Calculated properties

Crystal, Space group, Method, Result
zinc oxide (11-20) (P63mc)/ferric oxide (01-12) (R-3c) junction, -, r2SCAN+rVV10, work of separation 2.30 J/m²; shortest nearest-neighbour distance across the interface 1.90 Å; interfacial dipole -0.30 eV
IrGa, P63/mmc, DFT-PBEsol, DOS near EF (about ±0.2 eV) 0.229 states/eV per atom; Fermi velocity averaged over the Fermi surface 5.406 10⁵ m/s